DFT results

r2SCAN meta-GGA run on CsEuO2 (#194) finished: valence band effective density of states N_v at 300 K = 2.5e+20 cm⁻³, energy offset ΔE to the next same-spin valence band = 0.00 eV, splitting between the highest spin-up and highest spin-down valence states = 1.30 eV
r²SCAN+rVV10 run on Cs3Y3NpSe8 (#166) finished: valence band effective density of states N_v at 300 K = 3.3e+19 cm⁻³, energy offset ΔE to the next same-spin valence band = 0.05 eV, splitting between the highest spin-up and highest spin-down valence states = 0.19 eV
r²SCAN+rVV10 run on C12H8Cl2N4Ni (Fdd2) finished: valence band effective density of states N_v at 300 K = 7.4e+20 cm⁻³, energy offset ΔE to the next same-spin valence band = 0.00 eV, splitting between the highest spin-up and highest spin-down valence states = 0.35 eV
r2SCAN meta-GGA run on Li3AgPu2S6 (C2/m) finished: valence band effective density of states N_v at 300 K = 3.8e+19 cm⁻³, energy offset ΔE to the next same-spin valence band = 0.30 eV, splitting between the highest spin-up and highest spin-down valence states = 0.37 eV
r²SCAN+U run on FrBa2Ni2F9 (R3m) finished: valence band effective density of states N_v at 300 K = 2.8e+20 cm⁻³, energy offset ΔE to the next same-spin valence band = 0.00 eV, splitting between the highest spin-up and highest spin-down valence states = 0.19 eV
r2SCAN meta-GGA run on LaZr9O20 (P1) finished: valence band effective density of states N_v at 300 K = 7.2e+20 cm⁻³, energy offset ΔE to the next same-spin valence band = 0.09 eV, splitting between the highest spin-up and highest spin-down valence states = 0.02 eV